Calculated properties

Compound	Space group	Case	Method	Calculated minimum direct energy gap [eV]
NaYSeTe	I212121	biaxially strained by +1.6% in the (001) plane	HSEsol	3.014